Simulation summary

Within vdW-DF-cx, BrSeTa in C2/m, No. 12 is found to have a unit-cell volume of 276.0 Å³ and a number of formula units Z of 4.
NbO4Sc in P-4m2, No. 115 was studied in LDA, where its conventional cell volume (6 atoms) equals 60.79 Å³ and its volume per atom equals 10.13 Å³.
Within r²SCAN, Ga2S12Sc4SnZn in P21, No. 4 is found to have a volume of the unit cell (40 atoms) of 946.0 Å³ and a volume per atom of 23.65 Å³.
Within r2SCAN+rVV10, CdPSbSn in Cc, No. 9 is found to have a volume of the conventional unit cell (Z = 4) of 470.7 Å³.
Within PBEsol, Hf3O8Sn in I-42m, No. 121 is found to have a unit cell volume (24 atoms) of 264.0 Å³ and a volume per atom of 11.00 Å³.
AlB4NP4 in R3m, No. 160 was studied in r²SCAN, where its unit cell volume (hexagonal axes) equals 359.7 Å³, its number of atoms in the cell equals 30 and its volume per atom equals 11.99 Å³.
Within r²SCAN, Na2Ta4W5H11 in I4mm is found to have a cell volume of 463.8 Å³, a number of formula units Z of 2 and a volume per atom of 10.54 Å³.
Within TM, MoSi4W in P4/nmm, No. 129 is found to have a cell volume V of 159.4 Å³ and a number of formula units Z of 2.